DFT results

[r2SCAN] cesium hexafluoroantimonate (space group Fm3̄m, cubic): net magnetic moment = 0.00 μB per atom
[mBJ] TiYSc2O6 (space group R32), at 5 GPa: net magnetic moment = 0.10 μB per atom
[r2SCAN+rVV10] ordered Ba₀.₅Sr₀.₅I₂ (space group P6̄, hexagonal): net magnetic moment = 0.00 μB per atom
[r2SCAN+rVV10] Ba2HgAs2 (space group Pmm2): net magnetic moment = 0.00 μB per atom